{"formula": "ZrPdZn2", "sg": "Cmcm", "xc": "r2SCAN meta-GGA", "E_above_hull [meV per atom]": 52, "E_coh [eV atom⁻¹]": 3.65, "N(EF) [per eV per atom]": 0.73, "bare Sommerfeld coefficient [mJ/(mol K²)]": 6.84, "theoretical density [g/cm^3]": 8.30}
{"formula": "Ca4AlGe3", "sg": "Pmm2", "xc": "r2SCAN meta-GGA", "E_above_hull [meV per atom]": 15, "E_coh [eV atom⁻¹]": 3.62, "N(EF) [per eV per atom]": 0.23, "bare Sommerfeld coefficient [mJ/(mol K²)]": 4.40, "theoretical density [g/cm^3]": 3.30}
{"formula": "Sc6Ni5Ag", "sg": "Cmmm", "xc": "r2SCAN meta-GGA", "E_above_hull [meV per atom]": 25, "E_coh [eV atom⁻¹]": 4.60, "N(EF) [per eV per atom]": 0.68, "bare Sommerfeld coefficient [mJ/(mol K²)]": 19.1, "theoretical density [g/cm^3]": 5.69}
{"formula": "Pu2N2Te", "sg": "I4/mmm", "xc": "r2SCAN meta-GGA", "E_above_hull [meV per atom]": 0.0, "E_coh [eV atom⁻¹]": 5.22, "N(EF) [per eV per atom]": 0.36, "bare Sommerfeld coefficient [mJ/(mol K²)]": 4.30, "theoretical density [g/cm^3]": 11, "energy of formation including the spin-orbit interaction [eV atom⁻¹]": -1.594}
{"formula": "Y4SiSe3", "sg": "Pm-3m", "xc": "r2SCAN meta-GGA", "E_above_hull [meV per atom]": 19, "E_coh [eV atom⁻¹]": 5.41, "N(EF) [per eV per atom]": 0.32, "bare Sommerfeld coefficient [mJ/(mol K²)]": 5.92, "theoretical density [g/cm^3]": 5.32}
{"formula": "CaRhP2O7", "sg": "Imma", "xc": "r2SCAN meta-GGA", "E_above_hull [meV per atom]": 5, "E_coh [eV atom⁻¹]": 5.47, "N(EF) [per eV per atom]": 0.14, "bare Sommerfeld coefficient [mJ/(mol K²)]": 3.7, "theoretical density [g/cm^3]": 3.93}
{"formula": "NiBr3", "sg": "R-3", "xc": "r2SCAN+U+rVV10", "E_above_hull [meV per atom]": 163, "N(EF) [per eV per atom]": 0.93, "bare Sommerfeld coefficient [mJ/(mol K²)]": 8.76, "theoretical density [g/cm^3]": 4.90}
{"formula": "Hf3RuAl3Ge2", "sg": "P-62m", "xc": "r2SCAN meta-GGA", "E_above_hull [meV per atom]": 74, "E_coh [eV atom⁻¹]": 5.53, "N(EF) [per eV per atom]": 0.50, "bare Sommerfeld coefficient [mJ/(mol K²)]": 10.71, "theoretical density [g/cm^3]": 9.41, "energy of formation including the spin-orbit interaction [eV atom⁻¹]": -0.652}